First-principles data

Formula & Symmetry & Case & Theory & Remark & Electron effective mass [electron masses] & experiment \\
\hline
CaHgO2 & R-3m & - & r2SCAN meta-GGA & - & 0.63 & - \\
HgAsO$_{3}$ & P$\bar{3}$1m & - & r2SCAN meta-GGA & - & 0.23 & - \\
ordered Ga$_{0.5}$Al$_{0.5}$P & P$\bar{4}$m2 & +2.4% (110) biaxial strain & optB88-vdW & - & 0.19 & - \\
ZrO$_{2}$ & P4$_{2}$/nmc & - & DFT (PBE) & - & 0.82 & - \\
CaF2 & Fm-3m & - & DFT (PBEsol) & - & 0.55 & - \\
rocksalt CsF & Fm$\bar{3}$m & - & DFT (PBEsol) & - & 0.40 & - \\
Li$_{2}$O & Fm$\bar{3}$m & external pressure of 5 GPa & DFT (PBEsol) & - & 0.50 & - \\
Ra$_{2}$LaTaO$_{6}$ & R$\bar{3}$ & - & r2SCAN meta-GGA & - & 0.72 & - \\
2H-CuGaO2 & P63/mmc & - & WC & - & 0.45 & - \\
SrSnN$_{2}$ & I$\bar{4}$2d & - & r2SCAN meta-GGA & - & 0.27 & - \\
rock-salt CaO & Fm-3m & -0.8% uniaxial strain along [111] & DFT (PBEsol) & - & 0.55 & unstrained CaO (phase not stated): electron mass = 0.5 m_e (700 K, Hall mobility) \\
ScYGaN$_{3}$ & P3m1 & constrained to the ScInGaN$_{3}$ lattice & DFT (PBEsol) & - & 0.33 & - \\
CaCdC$_{2}$O$_{6}$ & R$\bar{3}$ & constrained to the CaMgC$_{2}$O$_{6}$ lattice & DFT (PBEsol) & - & 1.11 & - \\
AlBN$_{2}$ & P3m1 & uniaxially strained by -0.75% along [1$\bar{1}$00] & DFT (PBEsol) & - & 0.49 & - \\
Cs$_{3}$TlCl$_{4}$ & Pm$\bar{3}$m & - & r2SCAN meta-GGA & - & 0.85 & - \\
rock-salt LiCl & Fm-3m & - & WC & - & 0.46 & - \\
K$_{3}$AuO & Pm$\bar{3}$m & -1.5% (001) biaxial strain & r2SCAN meta-GGA & doubtful & 0.38 & - \\
YAlO$_{3}$ & Cm & - & DFT (PBE) & - & 0.41 & - \\
Cr$_{2}$S$_{2}$ICl & Pmm2 & - & r2SCAN+rVV10 & - & 0.66 & - \\
YScAlN3 & P3m1 & - & DFT (PBE) & - & 0.28 & - \\
InPS$_{4}$ & I$\bar{4}$ & - & r2SCAN+rVV10 & - & 0.78 & - \\
CaMg$_{2}$Sb$_{2}$ & P$\bar{3}$m1 & -0.5% (0001) biaxial strain & DFT (PBEsol) & - & 0.29 & - \\
W$_{3}$S$_{4}$Se$_{2}$ & - & two-dimensional crystal, biaxial strain ε$_{∥}$ = +1.2% & DFT (PBEsol) & - & 0.30 & - \\
Cu$_{3}$Ga$_{4}$AsSe$_{6}$ & R3 & - & r2SCAN meta-GGA & - & 0.09 & - \\